Computed values

Task: estimate the HSE result for PtAgKO2 in Cmcm, #63.
Answer: unit-cell volume 334.2 Å³ and number of atoms in the cell 20

Task: estimate the HSE result for Er2TeS in R-3m (remark: doubtful).
Answer: unit cell volume (hexagonal axes) 289.3 Å³ and number of atoms in the cell 12

Task: estimate the r²SCAN result for Tm4B3C4 in P-1, #2.
Answer: volume of the unit cell 142.2 Å³ and number of formula units Z 1

Q: What does GGA-PBEsol give for ScLuO3 in P3m1, #156?
A: The unit-cell volume is 58.27 Å³ and the number of formula units Z is 1.

Q: What does r²SCAN give for Ga3IrCa3Ge2 in P-62m, #189?
A: The unit cell volume (9 atoms) is 180.0 Å³ and the volume per atom is 20.00 Å³.

Task: estimate the PET-OMat-S (machine-learned potential) result for Ta6Mo5Co in Immm.
Answer: conventional cell volume 395.2 Å³, number of atoms in the cell 24 and volume per atom 16.47 Å³

Q: What does r2SCAN+rVV10 give for TiGaBiS5 in P-1, #2?
A: The volume of the unit cell is 708.2 Å³ and the number of atoms in the cell is 32.

Q: What does r2SCAN+rVV10 give for Hg2CeI8 in C2/m, #12?
A: The cell volume (22 atoms) is 917.2 Å³.

Task: estimate the GGA-PBEsol result for Ga5N4P in Imm2, #44.
Answer: cell volume V (20 atoms) 256.3 Å³

Task: estimate the HSE result for ZrHfCN in R3m, #160.
Answer: unit cell volume (hexagonal axes) 146.6 Å³ and number of formula units Z 3

Q: What does r²SCAN give for ordered BaMg0.5Zn1.5Ag2 in P-4m2, #115?
A: The volume of the conventional unit cell is 240.0 Å³ and the number of atoms in the cell is 10.

Q: What does B3LYP give for argyrodite-type Ag8SiS6 in Pna21, #33 (remark: it relaxed far from the starting structure)?
A: The unit cell volume (Z = 4) is 1326 Å³.

Q: What does r2SCAN+rVV10 give for C13H13N3O6 in P-1, #2?
A: The cell volume V (Z = 2) is 632.1 Å³.

Q: What does r²SCAN give for GaPt6Fe5 in Immm, #71?
A: The cell volume V (Z = 2) is 337.2 Å³ and the volume per atom is 14.05 Å³.

Q: What does r²SCAN give for NaCd2InS4 in Fmm2?
A: The volume of the unit cell (Z = 4) is 831.7 Å³.

Task: estimate the r²SCAN result for Mn4HfP2 in P42/mnm, #136.
Answer: unit cell volume 180.2 Å³ and number of formula units Z 2

Task: estimate the r²SCAN result for Mo2Sc in Fd-3m, #227.
Answer: unit cell volume 434.6 Å³ and number of formula units Z 8

Task: estimate the PET-OMAD-S (machine-learned potential) result for IrRuTaMg in F-43m, #216.
Answer: unit cell volume (16 atoms) 239.1 Å³

Task: estimate the r²SCAN result for CaAg4Sb2 in R-3m.
Answer: unit cell volume (hexagonal axes) 468.7 Å³ and number of atoms in the cell 21

Task: estimate the r²SCAN result for PdCa9 in P-3m1, #164.
Answer: volume of the conventional unit cell (Z = 1) 401.2 Å³ and volume per atom 40.12 Å³

Task: estimate the r²SCAN result for SrNiIn4 in Cmcm.
Answer: conventional cell volume 563.8 Å³ and number of atoms in the cell 24

Q: What does PET-OMat-S (machine-learned potential) give for ordered Ta0.5Nb0.5Co2 in F-43m, #216?
A: The unit cell volume is 303.3 Å³ and the number of atoms in the cell is 24.

Task: estimate the r2SCAN+rVV10 result for CoB in I41/amd, #141.
Answer: conventional cell volume 121.6 Å³ and number of formula units Z 8

Task: estimate the vdW-DF2 result for Al2NiPtIr2 in P4mm, #99.
Answer: cell volume (Z = 1) 88.71 Å³ and volume per atom 14.78 Å³

Task: estimate the r²SCAN result for SnAuSc in Pnma, #62.
Answer: cell volume V 253.3 Å³, number of formula units Z 4 and volume per atom 21.11 Å³

Q: What does r2SCAN+rVV10 give for C10H11ClO4S in P21, #4?
A: The unit cell volume (Z = 2) is 533.5 Å³ and the volume per atom is 9.880 Å³.

Q: What does r²SCAN give for Ni2CoFe in P4/mmm, #123?
A: The cell volume V (Z = 1) is 43.48 Å³ and the volume per atom is 10.87 Å³.

Task: estimate the MS2 result for K4GeP4S12 in C2/c, #15.
Answer: conventional cell volume (84 atoms) 2283 Å³

Task: estimate the r²SCAN result for Zn4MgO5 in Cm, #8.
Answer: unit cell volume 237.0 Å³, number of formula units Z 2 and volume per atom 11.85 Å³

Q: What does MACE-MPA-0+D3(BJ) (machine-learned potential) give for MgS in P63mc, #186?
A: The unit cell volume is 179.0 Å³ and the number of atoms in the cell is 8.

Q: What does MACE-MPA-0 (machine-learned potential) give for WNb3 in Pm-3n, #223?
A: The unit-cell volume (8 atoms) is 143.1 Å³.

Task: estimate the r2SCAN0 result for FeCaSi2O6 in C2/c, #15.
Answer: unit cell volume (Z = 4) 445.2 Å³